DFT results

Crystal	Symmetry	Case	Method	Result
PtAuGa2	-	(110) surface slab, film thickness ~9 Å, plane indexed on the ordered lattice, In replacing the outermost Ga atoms	DFT (PBEsol)	calculated band-gap energy 0.00 eV
FeTiO3	P1	-	r2SCAN+U	square root of the a-axis mean-square displacement of O at 298 K 0.074 Å; √⟨u_b²⟩ of O at 298 K 0.073 Å; r.m.s. amplitude of thermal vibration of O along the c-axis at T = 298 K 0.077 Å
Pt7Ni	Fm-3m	+2% biaxial strain in the (001) plane, other dimensions held	MACE-MPA-0 (machine-learned potential)	minimum optical phonon frequency ω_min at the Γ point (imaginary modes negative) 61.74 cm⁻¹
NH4V3O7	P-1	-	r2SCAN+U+rVV10 and HSE06	ω_LO,max 3463 cm⁻¹